DFT results

We ran r2SCAN on PtNiSi<sub>2</sub> (P2<sub>1</sub>/m, monoclinic) (T = 300 K) and found that its third-order force as a percentage of the second-order force for classical thermal displacements is 18, its % of heat-carrying phonon scattering from 4ph processes is 4 and its coherence contribution to lattice thermal conductivity in percent is 2.

We ran r2SCAN on pseudowollastonite-type BaGeO<sub>3</sub> (T = 600 K) and found that its third-order force as a percentage of the second-order force for classical thermal displacements is 24, its % of heat-carrying phonon scattering from 4ph processes is 12 and its coherence contribution to lattice thermal conductivity in percent is 26.

We ran r2SCAN+rVV10 on PtS<sub>2</sub>O<sub>8</sub> (C2/m, monoclinic) (T = 300 K) and found that its third-order force as a percentage of the second-order force for classical thermal displacements is 13.

When SnGa<sub>2</sub>MgAs<sub>4</sub> (I-42m, tetragonal) (T = 300 K) is calculated with r2SCAN+rVV10, the third-order force as a percentage of the second-order force for classical thermal displacements is 17, the % of heat-carrying phonon scattering from 4ph processes is 10 and the coherence contribution to lattice thermal conductivity in percent is 1.